Calculated properties

According to r2SCAN+rVV10, rhombohedral ordered SrSe0.5S0.5 (space group R-3m) (at 300 K) has a median mean free path of heat-carrying phonons of 36 nm, a κ-weighted median phonon speed of 2.2 km s⁻¹ and a τ_median of heat-conducting phonons of 14 ps.

At the DFT-r2SCAN level, rhombohedral La3Pt4 (space group R-3) shows an ωp of 2.47 eV, an rms Fermi velocity ⟨v_F²⟩^(1/2) of 3.39 ×10⁵ m/s, a ρ0 × λ of 30.2 ×10⁻¹⁶ Ω m², a minimum plasma frequency of 2.07 eV, a largest intraband plasma frequency of 3.12 eV and an electrical resistivity times electron mean free path (ρ·λ) for transport along the best axis of 21.1 ×10⁻¹⁶ Ω m².

According to DFT-r2SCAN, tetragonal Bi2MoO6 (space group I-42m) has a bulk modulus of 115 GPa.

According to r2SCAN+rVV10, hexagonal Gd5Bi3 (space group P6_3/mcm) has a mean Bader atomic volume of gadolinium of 23.6 Å3 and a mean Bader atomic volume of bismuth of 39.9 Å3.

According to BEEF-vdW, 3C-AlN has a lattice parameter along the a axis of 4.405 Å. As measured, it has a = 4.38 Å (zincblende).

According to r2SCAN+rVV10, trigonal CsYSnCl6 (space group P312) has a mn* parallel to the (001) plane of 2.2 m_e and an effective electron mass in the c direction of 3.6 m_e.

According to DFT-HSE06, a rhombohedral La2CoAlO6(11-20) slab (space group R-3) (10.7 Å film) has a calculated minimum vertical band gap of 3.218 eV.

According to r2SCAN+rVV10, a WTe2/MoxW1−xTe2 (x = 0.25) heterobilayer has an interlayer binding energy per unit area of 17.22 meV/Å², a d_int of 3.913 Å and a dipole-induced potential step at the interface of -0.032 eV.

According to DFT-HSE06, GaB2NAs2 (space group P3m1) has a calculated minimum vertical band gap of 0.827 eV, a polycrystalline shear modulus in the Voigt-Reuss-Hill approximation of 121.0 GPa, an E_VRH of 286.0 GPa, an elastic stiffness c11 of 335.2 GPa, an elastic stiffness c12 of 61.29 GPa and an elastic stiffness c13 of 47.47 GPa.

At the DFT-r2SCAN level, tetragonal GdRh2B2C (space group I4/mmm) shows a B 2p orbital occupancy per atom of 2.4, an occupied B 2p band centre relative to EF of -4.49 eV, a C 2p orbital occupancy per atom of 3.3 and an occupied C 2p band centre relative to EF of -4.21 eV.

At the r2SCAN+rVV10 level, the (0001) surface of PdTe2 (space group P-3m1) (ending in Te over Pd) shows an E_surf of 0.4 J/m².

According to r2SCAN+rVV10, orthorhombic SrCaMgSbP (space group Cmc2_1) (at 300 K) has a frequency at 50% cumulative lattice thermal conductivity of 44 cm-1 and a frequency at 90% cumulative lattice thermal conductivity of 114 cm-1.

At the DFT-r2SCAN level, orthorhombic K2PdO2 (space group Immm) shows a bandgap pressure coefficient αP of 30.3 meV/GPa, a calculated V(dE_g/dV) of -1.82 eV, a calculated slope of the minimum direct gap vs. ln(V/V0) of -1.92 eV and a bulk modulus of 59.9 GPa.

At the DFT-r2SCAN level, rhombohedral YbCmO4 (space group R-3m) shows an average Yb Bader charge of 2.22 e, a Bader partial charge averaged over Cm sites of 2.39 e and an average O Bader charge of -1.15 e.

According to r2SCAN+rVV10, Fr2NpI6 (space group Fm-3m) has an abs(m_spin) on Np (SOC) of 2.99 Bohr magnetons.

According to DFT-r2SCAN, SrAg3Zn2 (space group Cmcm) has a volume-specific absorption cross-section σ_abs/V of a small sphere in H₂O (400–700 nm) of 23 μm²/μm³ and a volume-specific absorption cross-section σ_abs/V of a small sphere in H₂O (700–1350 nm) of 3.6 μm²/μm³.